Simulation summary

formula; space group; method; volume of the unit cell (hexagonal axes, 30 atoms) [Å³]
InTl2LuCl6; R3; PET-OMat-S (machine-learned potential); 1038